Simulation summary

chalcopyrite copper aluminum selenide was studied in r²SCAN, where its r2SCAN-BTE phonon thermal conductivity at 300 K, maximised over all directions equals 6.00 W m⁻¹ K⁻¹.
rhombohedral Cu1 Mg1 S3 Tm1 (space group R3m) (temperature: 300) was studied in r2SCAN+rVV10, where its r2SCAN-BTE phonon thermal conductivity at 300 K, maximised over all directions equals 5.49 W m⁻¹ K⁻¹, its directionally averaged lattice thermal conductivity κl at 300 K for a monoisotopic composition (Peierls–Boltzmann equation, r2SCAN) equals 4.89 W m⁻¹ K⁻¹, its 4-phonon to total scattering rate ratio for heat-carrying modes (phonon BTE, r2SCAN, 300 K) equals 24.8 %, its Λ at κ_cum/κL = 0.5 (r2SCAN phonon BTE, 300 K) equals 41.4 nm, its κ_lat along the a axis at 300 K from the phonon Boltzmann equation in r2SCAN equals 5.49 W m⁻¹ K⁻¹ and its lattice thermal conductivity along the b axis at 300 K (BTE, r2SCAN) equals 5.49 W m⁻¹ K⁻¹.
Within r²SCAN, tetragonal As1 Cs1 Na2 O4 (space group I-42m) is found to have a r2SCAN-BTE phonon thermal conductivity at 300 K, maximised over all directions of 1.64 W m⁻¹ K⁻¹.
Within r²SCAN, triclinic Ga2 Ge1 O5 (space group P-1) (temperature: 300) is found to have a r2SCAN-BTE phonon thermal conductivity at 300 K, maximised over all directions of 11.52 W m⁻¹ K⁻¹, a directionally averaged lattice thermal conductivity κl at 300 K for a monoisotopic composition (Peierls–Boltzmann equation, r2SCAN) of 9.79 W m⁻¹ K⁻¹, a 4-phonon to total scattering rate ratio for heat-carrying modes (phonon BTE, r2SCAN, 300 K) of 3.5 %, a Λ at κ_cum/κL = 0.5 (r2SCAN phonon BTE, 300 K) of 96.1 nm, a κ_lat along the a axis at 300 K from the phonon Boltzmann equation in r2SCAN of 10.36 W m⁻¹ K⁻¹ and a lattice thermal conductivity along the b axis at 300 K (BTE, r2SCAN) of 8.58 W m⁻¹ K⁻¹.
Within r2SCAN+rVV10, orthorhombic Ba3 Te7 Th1 (space group Imm2) is found to have a r2SCAN-BTE phonon thermal conductivity at 300 K, maximised over all directions of 0.80 W m⁻¹ K⁻¹.
Within r²SCAN, tetragonal Ag1 Cu2 Se4 V1 (space group P-42m) (temperature: 300) is found to have a r2SCAN-BTE phonon thermal conductivity at 300 K, maximised over all directions of 3.99 W m⁻¹ K⁻¹, a directionally averaged lattice thermal conductivity κl at 300 K for a monoisotopic composition (Peierls–Boltzmann equation, r2SCAN) of 3.53 W m⁻¹ K⁻¹, a 4-phonon to total scattering rate ratio for heat-carrying modes (phonon BTE, r2SCAN, 300 K) of 18.6 %, a Λ at κ_cum/κL = 0.5 (r2SCAN phonon BTE, 300 K) of 101.1 nm, a κ_lat along the a axis at 300 K from the phonon Boltzmann equation in r2SCAN of 3.99 W m⁻¹ K⁻¹ and a lattice thermal conductivity along the b axis at 300 K (BTE, r2SCAN) of 3.99 W m⁻¹ K⁻¹.
Within r²SCAN, triclinic Li3 Mo1 O4 (space group P-1) (temperature: 300) is found to have a r2SCAN-BTE phonon thermal conductivity at 300 K, maximised over all directions of 5.19 W m⁻¹ K⁻¹, a directionally averaged lattice thermal conductivity κl at 300 K for a monoisotopic composition (Peierls–Boltzmann equation, r2SCAN) of 4.35 W m⁻¹ K⁻¹, a 4-phonon to total scattering rate ratio for heat-carrying modes (phonon BTE, r2SCAN, 300 K) of 11.1 %, a Λ at κ_cum/κL = 0.5 (r2SCAN phonon BTE, 300 K) of 19.7 nm, a κ_lat along the a axis at 300 K from the phonon Boltzmann equation in r2SCAN of 3.80 W m⁻¹ K⁻¹ and a lattice thermal conductivity along the b axis at 300 K (BTE, r2SCAN) of 4.28 W m⁻¹ K⁻¹.
rhombohedral O12 W1 Y6 (space group R-3) was studied in r²SCAN, where its r2SCAN-BTE phonon thermal conductivity at 300 K, maximised over all directions equals 5.41 W m⁻¹ K⁻¹.
Within r2SCAN+rVV10, trigonal Ba1 Sn2 (space group P-3m1) (temperature: 300) (remark: without scattering by electrons; metallic, and in good metals electrons carry most of the heat; the lattice part leaves out scattering by electrons, so may be too high) is found to have a r2SCAN-BTE phonon thermal conductivity at 300 K, maximised over all directions of 9.78 W m⁻¹ K⁻¹, a directionally averaged lattice thermal conductivity κl at 300 K for a monoisotopic composition (Peierls–Boltzmann equation, r2SCAN) of 9.43 W m⁻¹ K⁻¹, a κ_lat along the a axis at 300 K from the phonon Boltzmann equation in r2SCAN of 9.78 W m⁻¹ K⁻¹, a lattice thermal conductivity along the b axis at 300 K (BTE, r2SCAN) of 9.78 W m⁻¹ K⁻¹ and a κph ∥ c (300 K, BTE, r2SCAN) of 8.28 W m⁻¹ K⁻¹.
Within r²SCAN, normal spinel magnesium orthostannate (space group Fd-3m) (temperature: 300) is found to have a r2SCAN-BTE phonon thermal conductivity at 300 K, maximised over all directions of 27.70 W m⁻¹ K⁻¹, a directionally averaged lattice thermal conductivity κl at 300 K for a monoisotopic composition (Peierls–Boltzmann equation, r2SCAN) of 29.01 W m⁻¹ K⁻¹, a 4-phonon to total scattering rate ratio for heat-carrying modes (phonon BTE, r2SCAN, 300 K) of 2.8 %, a Λ at κ_cum/κL = 0.5 (r2SCAN phonon BTE, 300 K) of 140.6 nm, a κ_lat along the a axis at 300 K from the phonon Boltzmann equation in r2SCAN of 27.70 W m⁻¹ K⁻¹ and a lattice thermal conductivity along the b axis at 300 K (BTE, r2SCAN) of 27.70 W m⁻¹ K⁻¹.
tetragonal As4 Si1 Sn1 Zn2 (space group I-42m) (temperature: 300) was studied in r2SCAN+rVV10, where its r2SCAN-BTE phonon thermal conductivity at 300 K, maximised over all directions equals 18.68 W m⁻¹ K⁻¹, its directionally averaged lattice thermal conductivity κl at 300 K for a monoisotopic composition (Peierls–Boltzmann equation, r2SCAN) equals 18.24 W m⁻¹ K⁻¹, its 4-phonon to total scattering rate ratio for heat-carrying modes (phonon BTE, r2SCAN, 300 K) equals 10.5 %, its Λ at κ_cum/κL = 0.5 (r2SCAN phonon BTE, 300 K) equals 232.0 nm, its κ_lat along the a axis at 300 K from the phonon Boltzmann equation in r2SCAN equals 18.68 W m⁻¹ K⁻¹ and its lattice thermal conductivity along the b axis at 300 K (BTE, r2SCAN) equals 18.68 W m⁻¹ K⁻¹.
Within r2SCAN+rVV10, orthorhombic In4 Se2 Te1 (space group Pnnm) (temperature: 300) is found to have a r2SCAN-BTE phonon thermal conductivity at 300 K, maximised over all directions of 0.69 W m⁻¹ K⁻¹, a directionally averaged lattice thermal conductivity κl at 300 K for a monoisotopic composition (Peierls–Boltzmann equation, r2SCAN) of 0.52 W m⁻¹ K⁻¹, a 4-phonon to total scattering rate ratio for heat-carrying modes (phonon BTE, r2SCAN, 300 K) of 22.1 %, a Λ at κ_cum/κL = 0.5 (r2SCAN phonon BTE, 300 K) of 19.1 nm, a κ_lat along the a axis at 300 K from the phonon Boltzmann equation in r2SCAN of 0.41 W m⁻¹ K⁻¹ and a lattice thermal conductivity along the b axis at 300 K (BTE, r2SCAN) of 0.47 W m⁻¹ K⁻¹.